Computed values

chalcopyrite AgInS2 (I-42d) by r²SCAN → Fröhlich coupling constant α for electrons 0.352, conduction-band polaron binding energy 12 meV, effective mass of the electron polaron 0.14 m_e, valence-band Fröhlich constant 0.745, hole polaron stabilization energy 26 meV, mean LO phonon frequency ωLO 34 meV